Calculated properties

crystal & space group & system & functional & theoretical bandgap [eV] \\
\hline
Al$_2$NP & Cm, No. 8 & uniaxial [100] strain of -1% & sX-LDA & 0.55 \\
Mo$_2$V$_2$LiNaO$_{12}$ & P$\bar{1}$, No. 2 & - & DD-r2SCANH with spin-orbit coupling & 5.24 \\
NaYBr4 & P2/m & - & DFT-HSE06 & 4.40 \\
HfFe7Co16Sn7P & F-43m & - & DFT-r2SCAN & 0.00 \\